{"compound": "Rb3K(SeO3)2", "space_group": "P-3m1", "method": "r²SCAN shifted to the HSE06 gap", "refractive index at long wavelengths": 1.64, "electronic permittivity": 2.69, "refractive index at 589 nm": 1.66, "birefringence at long wavelengths": 0.087, "birefringence at 589 nm": 0.093, "Abbe number": 42}
{"compound": "witherite (barium carbonate)", "space_group": "#62", "method": "DFT-r2SCAN", "electron Frohlich coupling": 4.31, "electron polaron binding [meV]": 193, "electron polaron mass [m_e]": 2.6, "hole Frohlich coupling": 9.70, "mean longitudinal polar phonon [meV]": 42}